DFT results

- SnSi3O8 (C2): CHGNet 0.3.0+D3(BJ) (machine-learned potential) unit cell volume 334.2 Å³, number of formula units Z 2
- tetragonal Zr₂Si (I4/mcm, no. 140): r²SCAN conventional cell volume 232.8 Å³, number of formula units Z 4
- tetragonal WNiCa₂O₆ (I4/m, no. 87): MACE-MPA-0 (machine-learned potential) volume of the conventional unit cell 242.0 Å³, number of formula units Z 2
- cubic Ba₄TeSe₃ (Pm-3m, no. 221): PBE+D4 cell volume 300.9 Å³, number of atoms in the cell 8
- monoclinic BiLaO₂Se (P2₁/m, no. 11): HSE cell volume V (Z = 2) 210.7 Å³
- orthorhombic V₅Si (Cmmm, no. 65): r²SCAN unit-cell volume (Z = 2) 156.6 Å³
- tetragonal Ru₂YSrGe₂ (P4mm, no. 99): MS0 volume of the conventional unit cell 130.9 Å³, number of atoms in the cell 6
- rhombohedral BiCoLa₃ (R-3m, no. 166): r²SCAN cell volume V (hexagonal axes, 15 atoms) 450.8 Å³, volume per atom 30.05 Å³
- trigonal Sn₂PtS₆ (P-31m, no. 162): r2SCAN+rVV10 unit-cell volume 199.2 Å³, number of formula units Z 1
- orthorhombic Ga₄Zn₂InMgBa₂ (C222, no. 21): r²SCAN conventional cell volume (Z = 2) 474.1 Å³
- Rb2CaMgSb2 (P-4m2): r²SCAN unit-cell volume (Z = 1) 225.3 Å³, volume per atom 37.55 Å³
- cubic AlV₆Sb (Pm-3, no. 200): GGA-PBE unit cell volume (Z = 1) 115.9 Å³
- Rb3ThNp3Se8 (C2/m): r2SCAN+rVV10 volume of the unit cell 1039 Å³, number of atoms in the cell 30
- orthorhombic Pd₂MgCaO₆ (Amm2, no. 38): SevenNet-l3i5+D3(BJ) (machine-learned potential) unit cell volume 217.3 Å³, number of atoms in the cell 20
- cubic Ti₃Ge (Pm-3n, no. 223): r²SCAN conventional cell volume 127.8 Å³, number of atoms in the cell 8
- trigonal HgMgS₂ (P3m1, no. 156): HSEsol volume of the conventional unit cell (4 atoms) 94.85 Å³
- monoclinic Ag₃NaCl₂I₂ (C2, no. 5): GGA-PBEsol cell volume V 482.4 Å³, number of atoms in the cell 16, volume per atom 30.15 Å³
- triclinic PbAl₃CdAs₅ (P1, no. 1): r2SCAN+rVV10 unit cell volume (10 atoms) 250.9 Å³
- ScPd5Sb (P4/mmm): r²SCAN cell volume (7 atoms) 120.0 Å³
- C40 VSi2 (P6222): PET-MAD-S 1.6 (machine-learned potential) volume of the unit cell (9 atoms) 111.3 Å³
- cubic Pd₅Fe₅B₂ (F-43m, no. 216): GGA-PBE unit cell volume 1194 Å³, number of formula units Z 8
- cubic AuCo₄Ti (F-43m, no. 216): EAM (force field) cell volume 316.3 Å³, number of atoms in the cell 24
- hexagonal Al₃Pd₂Gd (P6/mmm, no. 191): mBEEF unit cell volume (Z = 1) 104.7 Å³, volume per atom 17.45 Å³
- monoclinic PtNi₁₁Ti₄ (C2/m, no. 12): r²SCAN unit cell volume (Z = 2) 376.0 Å³